With r²SCAN, we obtain for HfTaC (space group Pnma) an elastic constant (C44) of 133 GPa, an elastic constant (C55) of 121 GPa and an elastic constant (C66) of 156 GPa.
With r²SCAN, we obtain for Hf₄Ga₃Al (space group Pmm2) an elastic constant (C11) of 219 GPa, an elastic constant (C12) of 111 GPa, an elastic constant (C13) of 53.2 GPa, an elastic constant (C22) of 168 GPa, an elastic constant (C23) of 83.0 GPa and an elastic constant (C33) of 289 GPa.
Calculations on Sc₆Ge₂PTe₃ (space group C2/m) with r²SCAN yield an elastic constant (C46) of 14.4 GPa.
Calculations on V12ZnSn3 (space group Pmmm) with r²SCAN yield an elastic constant (C44) of 60.0 GPa, an elastic constant (C55) of 59.8 GPa and an elastic constant (C66) of 60.3 GPa.
With r²SCAN, we obtain for ZrTaNi₆ (space group P6̄m2) an elastic constant (C11) of 360 GPa, an elastic constant (C12) of 149 GPa, an elastic constant (C13) of 138 GPa, an elastic constant (C33) of 382 GPa and an elastic constant (C44) of 66.8 GPa.
With r²SCAN, we obtain for La₃CoSn (space group Pm3̄m) an elastic constant (C11) of 73.0 GPa, an elastic constant (C12) of 42.2 GPa and an elastic constant (C44) of 34.7 GPa.
Calculations on TaPd₂Pt₄ (space group C2/m) with r²SCAN yield an elastic constant (C44) of 115 GPa, an elastic constant (C55) of 73.3 GPa, an elastic constant (C66) of 118 GPa, an elastic constant (C15) of -15.1 GPa, an elastic constant (C25) of -1.8 GPa and an elastic constant (C35) of 22.3 GPa.
Calculations on C₁₂H₂₄MnN₁₀O₁₀ (space group P1̄) with r2SCAN+rVV10 yield an elastic constant (C24) of -3.9 GPa, an elastic constant (C25) of 1.9 GPa, an elastic constant (C26) of -13.3 GPa, an elastic constant (C34) of -12.9 GPa, an elastic constant (C35) of 4.7 GPa and an elastic constant (C36) of -8.2 GPa.